DFT results

CaIrSb2 (#129) by r2SCAN -> permittivity at 633 nm (ε1) -3.7, permittivity at 633 nm (ε2) 13
Ge2SSe2Te (#156) by SCAN+rVV10 -> energy of formation -0.09 eV/atom
Tl2SnAs2S6 (#147) by r²SCAN+rVV10 -> vibrational free energy (50 K) 30 meV/atom, vibrational free energy (100 K) 24 meV/atom, vibrational free energy (200 K) -1 meV/atom, vibrational free energy (298 K) -36 meV/atom, vibrational free energy (600 K) -185 meV/atom, vibrational free energy (1000 K) -443 meV/atom
AgAuCaO2 (#15) by r2SCAN -> calculated band gap 1.62 eV
Zr on Ge(001) by r²SCAN with HSE06 band edges -> electron barrier 0.29 eV, hole barrier 0.37 eV
Li5Sr3Ag2 (P4/mbm) by r2SCAN -> bulk modulus 19 GPa
Mg2Al2Se3S2 (P-3m1) by HSE06 -> calculated least direct gap 2.39 eV, calculated band gap with spin-orbit coupling 2.25 eV, calculated least direct gap with spin-orbit coupling 2.25 eV
BaSrIn2Cl6 (#146) by r²SCAN+rVV10 -> quadrupole coupling size (Sr) 29.3 MHz, highest NQR line (Sr) 4.89 MHz
Y6BiSb2Se3 (C2/m) by r²SCAN+rVV10 -> electrons per atom (filled shells, Y 4d) 2.1, electrons per atom (filled shells, Bi 6s) 1.6, band centre from the Fermi level (filled shells, Bi 6s) -11.49 eV, electrons per atom (filled shells, Bi 6p) 3.8, band centre from the Fermi level (filled shells, Bi 6p) -2.81 eV, electrons per atom (filled shells, Sb 5s) 1.5
Pb2CdSnTe4 (#160) by LDA (remark: without LO-TO splitting) -> top optical phonon 131 cm-1
La2CdO2 (#139), lattice fixed to that of La2ZnO2 by PBEsol -> lowest optical phonon at the zone centre (negative if imaginary) 79.57 cm⁻¹
tantalum arsenide (#187) by r2SCAN -> states at the Fermi level 0.14 per eV per atom
C-type scandia, N(O)–N(O) by PBE0 -> binding energy (positive if they attract) (N_O(+1) + N_O(+2) → N_O–N_O(+3)) 3.80 eV, binding energy (positive if they attract) (N_O(0) + N_O(+2) → N_O–N_O(+2)) 3.89 eV, binding energy (positive if they attract) (N_O(0) + N_O(+1) → N_O–N_O(+1)) 2.99 eV, binding energy (positive if they attract) (N_O(-1) + N_O(-1) → N_O–N_O(-2)) -0.26 eV
Ag3CuCl4 (#31) by r²SCAN+rVV10 -> energy of formation -0.60 eV/atom
Cd3BeS4 (#215), Va(Cd) by r²SCAN with HSE06 band edges (remark: further charges may be stable) -> unpaired electrons (charge +4) 0.00, unpaired electrons (charge +2) 0.00, unpaired electrons (charge -1) 1, unpaired electrons (charge -2) 0.00
Sr2RhZn3 (Pmm2) by r2SCAN -> width of hyperbolic range 0.00 eV, mean interband ε2 from 800 to 2500 nm 31
TiCoSi (#189) by r2SCAN -> states at the Fermi level per eV per atom of its element (Ti 3d) 0.52, states at the Fermi level per eV per atom of its element (Co 3d) 0.48, states at the Fermi level per eV per atom of its element (Si 3p) 0.11
Li4Mn(BO3)2 (#58) by HSE06 -> calculated least direct gap 4.92 eV
V3W2 (C2/m) by r2SCAN -> interband ε2 (0.5 eV) 81, interband ε2 (0.75 eV) 36, interband ε2 (1 eV) 25, interband ε2 (1.25 eV) 24, interband ε2 (1.5 eV) 26, interband ε2 (2 eV) 24
(C2H6)(CH4)(HCl)2(PClF2) (#1), gap: G0W0 by the Bethe-Salpeter equation (on r²SCAN's bands) -> binding energy of the lowest singlet exciton by the Bethe-Salpeter equation 2.855 eV, height of the first bright exciton above the lowest singlet 0.000 meV, separation of the lowest singlet from the first that isn't dark 0.000 meV, total oscillator strength of the first bright exciton 0.54 per nm³, best-polarised oscillator strength of the first bright exciton 1.6 per nm³, height of the lowest singlet exciton above the lowest triplet 2011.1 meV
(C5H5NBr)(BF4) (#15) by HSE06 -> calculated band gap 4.80 eV
Ga2Al4P3Sb3 (#115), neutral Va(Al) (site 1 of 2), vs. pure elements, 24 atoms/cell by SevenNet-l3i5 (machine-learned potential) -> defect formation energy 2.20 eV
(001)-oriented Ba2Ca3Mg2 surface (#65), terminated by CaMg2 over Ba2Ca2 and, on the other side, terminated by Ba2Ca2 over CaMg2 by r2SCAN -> mean surface energy 0.50 J/m², mean tensile surface stress averaged over directions 0.4 N/m
rock-salt lanthanum nitride by r2SCAN -> energy above hull 12 meV/atom, cohesive energy 5.88 eV/atom, density 6.80 g/cm³; vs experimental value: cohesive energy 1205 kJ/mol (heats of formation), density 6.85 g/cm³ (cubic, theoretical (fully dense) density)